Simulation summary

InSc2F9 [Cmmm, #65] was studied in PBEsol, where its conventional cell volume equals 402.0 Å³, its number of formula units Z equals 2 and its volume per atom equals 16.75 Å³. Within PBEsol, CdSnGeO5 [C2/c] is found to have a conventional cell volume of 408.6 Å³ and a number of formula units Z of 4. Within r2SCAN+rVV10, CsYS4 [P4/nbm] is found to have a conventional cell volume (Z = 2) of 302.8 Å³. hexagonal VSi2 was studied in PBEsol, where its conventional cell volume (Z = 3) equals 112.1 Å³ and its volume per atom equals 12.45 Å³. Within r2SCAN, ScAl2N3 [Cmc2_1, #36] is found to have a conventional cell volume of 275.6 Å³, a number of formula units Z of 4 and a volume per atom of 11.48 Å³. Within r2SCAN+rVV10, Sr3Al2O6 [R-3m] is found to have a conventional cell volume (hexagonal axes) of 1507 Å³ and a number of formula units Z of 9. Within r2SCAN, La3CuZn2Sn3 [P-62m, #189] is found to have a conventional cell volume of 235.1 Å³ and a number of atoms in the cell of 9. Within HSE06+D3, BSe [Fmm2, #42] is found to have a conventional cell volume (Z = 8) of 265.2 Å³.